First-principles data

compound & symmetry & case & method & remark & energy of cleavage [J m⁻²] \\
\hline
bulk Janus 3R-MoSSe & - & two-dimensional crystal, 4-layer-thick film & PBE+D3(BJ) & - & 0.7 \\
Bi$_{4}$SeTe$_{5}$ & P2/m, No. 10 & two-dimensional crystal, 2-layer-thick film & PBE+D3(BJ) & doubtful & 0.4 \\
TaMoSe4 & Cm & sheet, 1 layer & PBE+D3(BJ) & - & 0.6 \\
Hf$_{2}$VSe$_{6}$ & C2/m, No. 12 & two-dimensional crystal, 2-layer-thick film & PBE+D3(BJ) & - & 0.5 \\
WMoS$_{2}$Se$_{2}$ & Cm, No. 8 & two-dimensional crystal, 3-layer-thick film & PET-OMAD-S+D3(BJ) (machine-learned potential) & - & 0.9 \\
SnSSe & Cm, No. 8 & two-dimensional crystal, 2-layer-thick film & PET-MAD-S 1.6+D3(BJ) (machine-learned potential) & - & 0.3 \\
Hf$_{2}$ZrS$_{6}$ & C2/m, No. 12 & two-dimensional crystal, 1-layer & PBE+D3(BJ) & - & 0.4 \\
BiSbTe$_{3}$ & R3m, No. 160 & two-dimensional crystal, 3-layer-thick film & PBE+D3 & - & 0.4 \\
Pd$_{3}$P$_{2}$S$_{8}$ (palladium thiophosphate) & P$\bar{3}$m1, No. 164 & two-dimensional crystal, 2-layer-thick film & PBE+D3(BJ) & - & 0.4 \\
MnBiSbTe$_{4}$ & R3m, No. 160 & two-dimensional crystal, 2-layer-thick film & PET-OMat-S+D3(BJ) (machine-learned potential) & - & 0.4 \\
C$_{2}$As$_{2}$Te & P$\bar{3}$m1, No. 164 & two-dimensional crystal, 2-layer-thick film & r²SCAN+D3(BJ) & - & 0.5 \\
AgF$_{2}$ (silver(II) fluoride) & P2$_{1}$/c, No. 14 & two-dimensional crystal, 2-layer-thick film & PBE+D3(BJ) & - & 0.6 \\
In$_{3}$Ga$_{3}$S$_{2}$Se$_{4}$ & Cm, No. 8 & two-dimensional crystal, 1-layer & PBE+D3(BJ) & - & 0.3 \\
PdWO$_{4}$ & Cmmm, No. 65 & two-dimensional crystal, 1-layer & rev-vdW-DF2 & - & 0.3 \\
As$_{2}$S$_{3}$ (arsenic trisulfide) & P$\bar{1}$, No. 2 & two-dimensional crystal, 1-layer & PBEsol+D3(BJ) & doubtful: it includes the strain energy of another functional's geometry & 0.6 \\
PbSnO$_{2}$ & P2$_{1}$/m, No. 11 & two-dimensional crystal, 2-layer-thick film & rev-vdW-DF2 & - & 0.4 \\
alpha-molybdenum ditelluride & - & two-dimensional crystal, 1-layer & DFT (LDA) & - & 0.2 \\
WMoTe4 & Cm & sheet, 2 layers & PBE+D3(BJ) & - & 0.6 \\
Hf$_{3}$S$_{4}$Se$_{2}$ & C2/m, No. 12 & two-dimensional crystal, 2-layer-thick film & PBE+D3(BJ) & - & 0.4 \\
CdI2-type tin diselenide & - & two-dimensional crystal, 5-layer-thick film & MACE-MPA-0+D3(BJ) (machine-learned potential) & - & 0.4 \\
3R-molybdenum disulfide & R3m, No. 160 & two-dimensional crystal, 3-layer-thick film & PBE+D3(BJ) & - & 0.6 \\
WNbTe4 & Pmn21 & two-dimensional structure, 1L nanosheet & PBE+D3(BJ) & - & 0.6 \\
BiSbSe3 & R3m & sheet, 2 layers & PET-OMat-S+D3(BJ) (machine-learned potential) & - & 0.4 \\
WMoS$_{3}$Se & Cm, No. 8 & two-dimensional crystal, 1-layer & r²SCAN+D3(BJ) & - & 0.4 \\